Simulation summary

- Ca₃K₂I₈ [C2/m, monoclinic]: r²SCAN+rVV10 volume 44.2 Å³ per atom
- TaO [Pm3̄m, cubic]: r2SCAN meta-GGA formation energy -2.16 eV per atom